Computed values

| crystal | symmetry | method | N(EF) [per eV per atom] |
|---|---|---|---|
| Ga2BaSi2 | Cmcm | r2SCAN | 0.14 |